Simulation summary

GGA-PBEsol predicts that NbMo2CrN2 (space group No. 99) has an electronic DOS in a window of about ±0.4 eV centered on the Fermi energy of 0.518 states/eV per atom, a degree of spin polarisation around EF of 18.72 % and a largest atomic spin magnetic moment of 1.950 Bohr magnetons.

a test of r2SCAN+U's magnetic order (no splitting calculated) predicts that Ni4O(PO4)2 (space group No. 14) (remark: not an altermagnet) has an average altermagnetic splitting ⟨ΔE⟩ from HSE06 of 0.000 eV.